Computed values

When Ag2Ba2S5U (C2/m) is calculated with DFT (PBEsol), the elastic Debye temperature is 232.9 K.
When Ir2Nb3Zr3 (Pmm2) is calculated with hybrid DFT (HSE06), the elastic Debye temperature is 296.0 K.
When Co8Pt3 (C2/m) is calculated with EAM (force field), the elastic Debye temperature is 296.3 K.
When Ag3NO3S (R3c) is calculated with DFT (PBEsol), the elastic Debye temperature is 157.8 K.
When RbInS2 (I4/mcm) is calculated with DFT (PBEsol), the elastic Debye temperature is 207.3 K.
We ran DFT (PBEsol) on Hf3Rh (Cmcm) and found that its elastic Debye temperature is 198.0 K.
We ran vdW-DF-cx on NaLiCdSnTe4 (I-4) and found that its elastic Debye temperature is 111.6 K.
We ran PET-OMAD-S (machine-learned potential) on Ti5Ir (Cmmm) and found that its elastic Debye temperature is 296.3 K.
We ran DFT (PBEsol) on Au2Ga2Pt3 (R-3m) and found that its elastic Debye temperature is 175.0 K.
In experiments on Si (Fd-3m), the Debye temperature is 640 K (bulk value). When Si (P43212) is calculated with DFT (r2SCAN), the elastic Debye temperature is 649.2 K.
When Ca2Ni2Cu (Immm) is calculated with DFT (PBEsol), the elastic Debye temperature is 336.9 K.
We ran DFT-LDA on BCd2Cl2CsO3 (R32) and found that its elastic Debye temperature is 172.0 K.